| Crystal | Space group | System | Theory | Remark | Result |
|---|---|---|---|---|---|
| Ca3PtPd8 | R-3m | - | PET-OMAD-S (machine-learned potential) | - | C44 43.57 GPa; Poisson's ratio (Hill) 0.326; longitudinal wave speed cL in a polycrystal 4.562 km s⁻¹; speed of sound (shear waves, polycrystal) 2.320 km s⁻¹; Debye temperature ΘD from the average sound velocity 296.1 K |
| Pd2Pt3Cu2 | C2/m | - | DFT-r2SCAN | - | volume 14.2 A^3/atom |
| Hf6Ga2C | P4/mmm | on the lattice of Ti6Ga2C | PBEsol+SOC | - | calculated E_gap 0.00 eV |
| ordered Zr0.5Ti1.5C | P-3m1 | - | DFT-r2SCAN | - | shortest Ti–C bond length 2.12 Å; shortest Zr–C bond length 2.27 Å |
| AuInSb | F-43m | - | optB88-vdW | - | average DOS within approximately ±0.4 eV of the Fermi level 0.538 states/eV per atom |
| TiRh7 | Fm-3m | +3% biaxial strain in the (001) plane, other dimensions held | DFT-r2SCAN | without LO-TO splitting | highest-frequency Γ mode without LO–TO splitting 223 cm^-1 |
| Nd6Si4S17 | P-1 | - | r2SCAN shifted to the HSE06 gap | 4f levels left out | photon energy at which the direct absorption coefficient reaches 1 μm⁻¹ 3.58 eV; calculated energy difference ΔE (absorption onset minus band gap) 0.15 eV; photon energy at which the direct absorption coefficient reaches 10 μm⁻¹ 3.99 eV; direct absorption coefficient at 589 nm 0.00 per μm; photovoltaic efficiency limit of a 0.5 μm film from direct optical transitions 1.0 % |
| Ni4Pd2Pt | Cmmm | - | r2SCAN + SOC | - | net spin magnetization 0.50 T |
| Hg2ZnSeTe2 | Imm2 | -3.6% uniaxial strain along [100] | DFT (LDA) | - | energy relative to the unstrained structure 6.260 meV atom⁻¹; uniaxial stress (+ tensile, − compressive) -1.874 GPa |
| Al5CoPd3Pt | Pmm2 | - | DFT-r2SCAN | - | ρ_calc 8.562 g/cm^3; ⟨dNN⟩ 2.594 Å; unit cell dimension a 2.999 Å; b-axis lattice constant 3.014 Å; unit-cell parameter c 15.20 Å; average of the 12 shortest interatomic distances from the Al site 2.733 Å |
| CaZn(TeO3)2 | C2/c | - | r2SCAN+rVV10 | - | Ca-projected ⟨ωph⟩ 214 cm^-1; Zn-projected ⟨ωph⟩ 185 cm^-1; Te-projected ⟨ωph⟩ 182 cm^-1; O-projected ⟨ωph⟩ 410 cm^-1 |
| Pd15CuZn4 | P4/mmm | - | DFT-r2SCAN | - | reflectance at a wavelength of 450 nm 62 %; reflectance at a wavelength of 550 nm 62 %; reflectance at a wavelength of 633 nm 64 %; reflectance at a wavelength of 650 nm 65 % |
| Ca2Ni5Zn5 | Pmmm | - | DFT-r2SCAN | metallic, and in good metals electrons carry most of the heat | ratio of bulk modulus to shear modulus 1.91; vl 5.28 km s⁻¹; shear wave velocity 2.94 km s⁻¹; average sound velocity 3.27 km s⁻¹; T_Debye 396 K; minimum lattice thermal conductivity 1.0 W/(m·K) |
| SrSbAs | Cm | - | r2SCAN+rVV10 | - | g(EF) 0.16 per eV per atom |
| amorphous TeO2 | - | Cl_{i} defect, mean over sites | DFT-HSE06 | this method missed its lab check; a learned potential made the glass; only 2 of 6 sites gave a value | vertical defect level above Ev, charge state +1 to 0 3.19 eV; EC − Et, vertical transition +1 → 0 0.70 eV |
| CsKSn2Sb2 | P3m1 | - | r2SCAN+rVV10 shifted to the HSE06 gap | - | n∞ 3.23; optical dielectric constant 10.4; optical constant n at 589 nm 4.03; optical anisotropy Δn in the long-wavelength limit 0.391; double refraction for 589 nm light 1.191; photon energy at which the direct absorption coefficient reaches 1 μm⁻¹ 1.00 eV |